Computed values

Formula; Symmetry; System; Method; Remark; Electronic heat capacity coefficient γ [mJ/(mol K²)]
RuMn; P4/mmm, tetragonal; -; PBEsol+DMFT; -; 21.42
Fe6ZrGe4; R-3m, rhombohedral; -; PBEsol+DMFT; not the ground state; 275.7
MnSi2; I4/mmm, tetragonal; (001) facet, 7.3 Å film; PBEsol+DMFT; -; 15.657
Ca2RhN2; I4/mmm, tetragonal; -; PBEsol+DMFT; -; 10.205
NdNi4Cd; F-43m; -; PBEsol+DMFT; -; 15.636
HfTiVTe6; P3m1, trigonal; +0.8% biaxial strain in the (0001) plane; PBEsol+DMFT; -; 34.524
Ti2In2AgAl3; Pmmm, orthorhombic; -; PBEsol+DMFT; -; 8.664
HfTiSn; P-62m, hexagonal; -; PBEsol+DMFT; -; 4.146
NbMo2O6; P42/mnm, tetragonal; +1.5% biaxial strain in the (100) plane; PBEsol+DMFT; -; 12.375
Co3Ni; I4/mmm, tetragonal; -1% uniaxial strain along [110]; PBEsol+DMFT; -; 74.36
BaFeN3; C2/m; -; PBEsol+DMFT; -; 11.485
MgNbOsGa; F-43m; (110) surface, 6.6 Å film; PBEsol+DMFT; -; 10.440
CrFe2Si3; Cmmm, orthorhombic; -; PBEsol+DMFT; -; 48.456
Ir3RhCo4; R3m, rhombohedral; (11-20) facet, 5.3 Å film; PBEsol+DMFT; -; 170.32
Ti2S; P63/mmc; -; PBEsol+DMFT; -; 5.487
Ti2TaSi4Ge2; C2, monoclinic; -; PBEsol+DMFT; -; 6.921